DFT results

Task: estimate the DFT (PBEsol) result for Pd2Mg3 (#164).
Answer: unit-cell volume 92.36 Å³ and number of formula units Z 1

Q: What does r2SCAN meta-GGA give for TiTaNbC3 (I4mm)?
A: The volume of the conventional unit cell (12 atoms) is 130.7 Å³.

Task: estimate the r2SCAN meta-GGA result for ordered Sr0.5Ca0.5ZrO3 (#225).
Answer: unit cell volume (40 atoms) 563.5 Å³

Task: estimate the DFT-LDA result for ReSSe (#187).
Answer: conventional cell volume 105.8 Å³ and number of formula units Z 2

Q: What does r2SCAN+rVV10 give for YSbSe3 (#11)?
A: The unit cell volume (Z = 2) is 284.5 Å³ and the volume per atom is 28.45 Å³.

Task: estimate the Stillinger-Weber (force field) result for HgZn3SSe3 (#8).
Answer: unit cell volume 373.2 Å³ and number of formula units Z 2

Task: estimate the r2SCAN meta-GGA result for ZrTiAg (#129).
Answer: unit cell volume 114.3 Å³ and number of atoms in the cell 6

Q: What does vdW-DF3-opt1 give for As3Se4 (R-3m)?
A: The cell volume (hexagonal axes, 21 atoms) is 470.8 Å³ and the volume per atom is 22.42 Å³.

Q: What does r2SCAN meta-GGA give for LaCoBN (P4/nmm)?
A: The unit cell volume is 102.1 Å³, the number of atoms in the cell is 8 and the volume per atom is 12.76 Å³.

Task: estimate the DFT (PBE) result for CdHgSe2 (R3m).
Answer: conventional cell volume (hexagonal axes) 362.3 Å³, number of atoms in the cell 12 and volume per atom 30.19 Å³

Task: estimate the r2SCANh result for Ag2GeTe3 (#36).
Answer: unit cell volume 750.7 Å³, number of formula units Z 4 and volume per atom 31.28 Å³

Q: What does SevenNet-l3i5 (machine-learned potential) give for Cs2Zn3Cd5P2As4 (Fmm2)?
A: The unit cell volume is 1691 Å³, the number of formula units Z is 4 and the volume per atom is 26.42 Å³.